Computed values

Mg2In2S5 (R3m) | r2SCAN+rVV10 | E_exfol 62.9 meV/Å^2 | E_exf 99 meV atom⁻¹ | exfoliation energy E_exf with the layer frozen at its bulk geometry 84.2 meV/Å^2 | monolayer density of states at the Fermi level 0.64 per eV per atom | vacuum level difference between the two sides of the monolayer 3.57 eV
C16H8Cl2N6NiO4 (P-1) | r2SCAN+rVV10 | E_exfol 20.4 meV/Å^2 | E_exf 33 meV atom⁻¹ | ionisation energy of the monolayer 5.69 eV | single-layer electron affinity 4.89 eV | M_tot (monolayer) 2 μB per formula unit
MnSb2F12 (P-1) | r2SCAN+U+rVV10 | E_exfol 17.7 meV/Å^2 | E_exf 29 meV atom⁻¹ | ionisation energy of the monolayer 9.26 eV | single-layer electron affinity 5.50 eV
Ba4PtAg (C2/c) | r2SCAN+rVV10 | E_exfol 35.8 meV/Å^2 | E_exf 183 meV atom⁻¹ | monolayer density of states at the Fermi level 0.77 per eV per atom | work function of the layer 2.40 eV | vertical distance between the top and bottom atoms of a layer 6.79 Å
NiPS3 (R-3) | r2SCAN+rVV10 | E_exfol 17.9 meV/Å^2 | E_exf 52 meV atom⁻¹ | exfoliation energy relative to a lower-energy bulk stacking 18.3 meV/Å^2 | ionisation energy of the monolayer 6.28 eV
TiGeTe4 (Cmc21) | r2SCAN+rVV10 | E_exfol 23.0 meV/Å^2 | exfoliation energy without dispersion correction 6.05 meV/Å^2
Ti2BrCl3 (Pmn21) | r2SCAN+U+rVV10 | E_exfol 12.2 meV/Å^2 | E_exf 50 meV atom⁻¹ | vacuum level difference between the two sides of the monolayer 0.02 eV | M_tot (monolayer) 0.00 μB per formula unit
InS (R3m) | r2SCAN+rVV10 | E_exfol 15.5 meV/Å^2 | E_exf 50 meV atom⁻¹ | ionisation energy of the monolayer 6.67 eV | single-layer electron affinity 4.36 eV